Compound; Symmetry; Theory; Result
CdGa₄P₄Se; R3m; r2SCAN; "unit cell volume (hexagonal axes) 649.4 Å³; number of atoms in the cell 30"
FMgNZn; P6̄m2; PBE; "unit cell volume (Z = 1) 49.36 Å³; volume per atom 12.34 Å³"
Zn5S2Se3; I-4m2; PBE; unit cell volume (20 atoms) 442.0 Å³
Si₄Ta₃Zr; Pmm2; PBE; "unit cell volume 132.9 Å³; number of atoms in the cell 8"
dolomite-type C₂CdMgO₆; -; LDA; "unit cell volume (hexagonal axes) 296.5 Å³; number of formula units Z 3; volume per atom 9.884 Å³"
Ge; P6₃/mmc; PET-OMat-S (machine-learned potential); "unit cell volume 77.54 Å³; number of atoms in the cell 4"
H₄TaV₃; C2/m; PBEsol; "unit cell volume 133.0 Å³; number of formula units Z 2"
MnNiPd₃; Cmcm; r2SCAN; "unit cell volume 280.2 Å³; number of atoms in the cell 20; volume per atom 14.01 Å³"
MnO₁₄TiV₄; P3̄; r2SCAN+U; "unit cell volume 317.4 Å³; number of atoms in the cell 20"
MoNb₂W; P4/mmm; r2SCAN+rVV10; "unit cell volume 66.44 Å³; number of formula units Z 1; volume per atom 16.61 Å³"
Cr₃Ga; Pm3̄n; PBEsol; "unit cell volume 93.27 Å³; number of formula units Z 2"
BaCrO₄; Pnma; r2SCAN; unit cell volume (24 atoms) 369.5 Å³
FePt3B2; Fmm2; PET-OMat-S (machine-learned potential); "unit cell volume 284.3 Å³; number of atoms in the cell 24"
Cd₃Hg₂SeTe₄; I4̄m2; PBEsol; "unit cell volume 651.6 Å³; number of formula units Z 2; volume per atom 32.58 Å³"
Y5ScN6; C2/m; r2SCAN+rVV10; "unit cell volume (24 atoms) 337.0 Å³; volume per atom 14.04 Å³"
Cr3CP; Cmcm; r2SCAN; unit cell volume (Z = 4) 228.4 Å³
NbSe2; I41/amd; PBEsol; unit cell volume (Z = 4) 251.7 Å³
IIn; Cmcm; r2SCAN; "unit cell volume (8 atoms) 303.1 Å³; volume per atom 37.89 Å³"
CsLaO₂; R3̄m; SG4; "unit cell volume (hexagonal axes) 247.5 Å³; number of formula units Z 3"
MnO₆SnW; P3̄1c; r2SCAN+U; unit cell volume (18 atoms) 218.0 Å³
KN3; R-3m; r2SCAN+rVV10; unit cell volume (hexagonal axes, Z = 3) 236.8 Å³
La2ZnRhO6; R-3; r2SCAN; "unit cell volume (hexagonal axes) 370.5 Å³; number of atoms in the cell 30"
ordered Mg₀.₂Zn₀.₈O; R3m; PBE; "unit cell volume (hexagonal axes) 368.8 Å³; number of atoms in the cell 30"
W3MoSi8; Cmmm; r2SCAN; "unit cell volume 321.7 Å³; number of atoms in the cell 24"